Computed values

Within DFT-HSE06, monoclinic O3RbTa is found to have a unit cell volume of 669.6 Å³ and a number of formula units Z of 8. Within DFT-r2SCAN, PtCu3Al4 [P4/mmm] is found to have a unit cell volume (8 atoms) of 107.1 Å³. Within DFT-PBEsol, fluorite-type H2Sc is found to have a conventional cell volume of 105.7 Å³, a number of atoms in the cell of 12 and a volume per atom of 8.806 Å³. Within DFT-r2SCAN, B2Y5 [Pmm2, No. 25] is found to have a unit cell volume (28 atoms) of 702.8 Å³. KLiO6Ta2 [R3, No. 146] was studied in SevenNet-0+D3(BJ) (machine-learned potential), where its volume of the unit cell (hexagonal axes) equals 370.0 Å³ and its number of atoms in the cell equals 30. Within DFT-PBEsol, MgZr3 [Pm-3m, No. 221] is found to have a unit-cell volume of 86.27 Å³, a number of formula units Z of 1 and a volume per atom of 21.57 Å³. Within r2SCAN+rVV10, InSTb3 [Pnma, No. 62] is found to have a cell volume of 529.8 Å³ and a number of atoms in the cell of 20. Ba2Cl2PTl [P-6m2, No. 187] was studied in DFT (LDA), where its volume of the unit cell (6 atoms) equals 190.9 Å³. 3C-CSi was studied in Tersoff (force field), where its cell volume equals 80.68 Å³ and its number of atoms in the cell equals 8. F6HfNa2 [P-31m, No. 162] was studied in DFT-r2SCAN, where its volume of the conventional unit cell equals 123.3 Å³ and its number of formula units Z equals 1. GeSiV6 [Pm-3, No. 200] was studied in DFT-PBEsol, where its cell volume equals 102.2 Å³, its number of formula units Z equals 1 and its volume per atom equals 12.78 Å³. RuCu3Al3 [R3m] was studied in DFT-PBEsol, where its volume of the unit cell (hexagonal axes) equals 281.4 Å³, its number of atoms in the cell equals 21 and its volume per atom equals 13.40 Å³. Within DFT-r2SCAN, As4Ge4Ir6S9 [Cmc2_1, No. 36] is found to have a volume of the conventional unit cell of 1595 Å³ and a number of atoms in the cell of 92. GeSi3Sn2 [Imm2, No. 44] was studied in MACE-MPA-0 (machine-learned potential), where its conventional cell volume (12 atoms) equals 305.5 Å³. hcp La was studied in DFT-PBEsol, where its conventional cell volume (2 atoms) equals 69.06 Å³. B4CdGe [Pmmm, No. 47] was studied in MACE-MPA-0 (machine-learned potential) (remark: doubtful: it relaxed to a cell whose proportions differ from the given one's by over 8%), where its unit cell volume (Z = 1) equals 68.73 Å³. AgP2VS6 [P2/c] was studied in r2SCAN+D3(BJ), where its unit cell volume equals 401.3 Å³ and its number of atoms in the cell equals 20. I4InTlZn [P2_1/m, No. 11] was studied in r2SCAN+rVV10, where its unit cell volume (Z = 2) equals 534.9 Å³ and its volume per atom equals 38.21 Å³. β-O7Si2Y2 [C2/m, No. 12] was studied in DFT-PBE, where its volume of the conventional unit cell equals 293.3 Å³ and its number of atoms in the cell equals 22. Bi17O36PtY6 [P1, No. 1] was studied in DFT-r2SCAN, where its cell volume equals 1038 Å³ and its number of formula units Z equals 1. Br6O18PtRb2 [R-3, No. 148] was studied in DFT-r2SCAN, where its cell volume V (hexagonal axes) equals 1300 Å³ and its number of atoms in the cell equals 81. PdTaBO6 [P-1] was studied in DFT-r2SCAN, where its volume of the unit cell (Z = 8) equals 727.2 Å³. Within DFT-r2SCAN, Ag2CuPO4 [P1] is found to have a cell volume of 101.8 Å³, a number of formula units Z of 1 and a volume per atom of 12.73 Å³. Within PET-MAD-S 1.6 (machine-learned potential), C3Nb2Ta [P-6m2, No. 187] is found to have a conventional cell volume (Z = 2) of 157.1 Å³. Fe3Co2Ni [P3m1] was studied in MEAM (force field) (remark: not the ground state), where its volume of the unit cell equals 68.48 Å³, its number of atoms in the cell equals 6 and its volume per atom equals 11.41 Å³. O4SiZr [P4/nbm, No. 125] was studied in DFT-PBEsol, where its cell volume V (12 atoms) equals 116.0 Å³ and its volume per atom equals 9.664 Å³. Within DFT-r2SCAN, HfTaN [P3m1] is found to have a volume of the unit cell of 42.72 Å³ and a number of formula units Z of 1. CV3 [Cmcm, No. 63] was studied in DFT-r2SCAN, where its volume of the unit cell equals 171.5 Å³ and its number of formula units Z equals 4. Within PBE0, CeN [Fm-3m] is found to have a unit cell volume (Z = 4) of 139.8 Å³ and a volume per atom of 17.47 Å³. AgCRuSc2 [P4/mmm, No. 123] was studied in LAK, where its conventional cell volume equals 84.50 Å³ and its number of atoms in the cell equals 5. MoO8SiSm2 [I-4, No. 82] was studied in DFT-r2SCAN, where its volume of the conventional unit cell equals 293.8 Å³ and its number of atoms in the cell equals 24. CsLi2P [R-3m] was studied in PBEsol+D3(BJ), where its cell volume V (hexagonal axes, 12 atoms) equals 281.0 Å³.